Calculated properties

Crystal, Space group, System, Method, Remark, Result
tetragonal Pd8Se, I4/mmm, -, r2SCAN+rVV10, -, shear modulus of elasticity 26 GPa; elastic modulus (E) 74 GPa
hexagonal CsMo3Se3, P63/m, -, HSE06 + spin-orbit coupling, -, intrinsic conductivity normalised by the relaxation time τ at 300 K 58 ×10¹⁸ per Ω m s; intrinsic conductivity normalised by the relaxation time τ at 600 K 70 ×10¹⁸ per Ω m s; intrinsic conductivity normalised by the relaxation time τ at 900 K 72 ×10¹⁸ per Ω m s
TiNiC2, P4/nmm, -, HSE06, without LO-TO splitting, top zone-centre optical mode 1368 1/cm
orthorhombic RbSeF5, Pnma, -, HSE06, -, calculated band gap E_g 6.27 eV
hexagonal V3Ga2C2(0001) surface, P63/mmc, -, the study of adsorption in HSE06 (starting from r2SCAN's structures), -, energy of adsorption of CO from the Heyd–Scuseria–Ernzerhof (HSE06) functional -0.50 eV
monoclinic Pt2Ag5, C2/m, -, PET-OMat-S (machine-learned potential), -, frequency of the lowest Γ-point optical mode (negative values denote imaginary frequencies) 77.63 1/cm
monoclinic PdPt2Bi4, C2/m, -, r2SCAN+rVV10, -, ratio of absorption cross-section to particle volume for a small sphere suspended in water at wavelengths of 400 to 700 nm 17 μm²/μm³; ratio of absorption cross-section to particle volume for a small sphere suspended in water at wavelengths of 700 to 1350 nm 3.5 μm²/μm³
tetragonal SrCaLa2Ir, P4/mmm, -, r2SCAN, -, Sr-site V_zz -0.61 ×10²¹ V/m²; electric field gradient asymmetry η at the strontium nucleus 0.00; size of the Sr NMR quadrupolar coupling C_Q 4.46 MHz; highest Sr NQR frequency 0.744 MHz; Ca-site V_zz -6.29 ×10²¹ V/m²; electric field gradient asymmetry η at the calcium nucleus 0.00
orthorhombic BaSn2IF5, Pmma, -, r2SCAN, -, volume 20.5 Å3/atom
K3Mg2PaS6, C2/m, -, r2SCAN, -, formation energy per atom -1.72 eV per atom
Ag3PSe4, I-42m, electrons, r2SCAN + spin-orbit coupling, "The undoped crystal's own electrons and holes change the coefficient by 10 μV/K or more up to 10¹⁸ per cm³ at 900 K, and the second set's often at heavier doping and lower temperature too. Those values hang on the gap, and on giving electrons and holes the same relaxation time. r2SCAN usually makes a gap too narrow. HSE06 gives these bands a gap of 1.29 eV", highest power factor normalised by the relaxation time at 300 K 1.3 ×10¹⁰ W/(m K² s); highest power factor normalised by the relaxation time at 600 K 7.3 ×10¹⁰ W/(m K² s); highest power factor normalised by the relaxation time at 900 K 19 ×10¹⁰ W/(m K² s)
La6Sn2GeTe3, C2/m, -, HSE06, -, bandgap calculated with spin–orbit coupling (SOC) 0.00 eV
orthorhombic iron diarsenide (FeAs2), Pnnm, P-for-As substitution, r2SCAN with HSE06 band edges, -, emission bandwidth at 300 K for electron capture by a center of charge +1 0.24 eV
NbMo2O6, P42/mnm, -3% biaxial strain in the (100) plane, r2SCAN, -, volume 11.1 Å3/atom
monoclinic Ga2Si2O7, P21/c, -, derived from G₀W₀@HSE06, -, band gap increase from HSE06 to G0W0 1.77 eV
LaB4, P4/mbm, -, HSEsol, -, formation energy per atom -0.63 eV per atom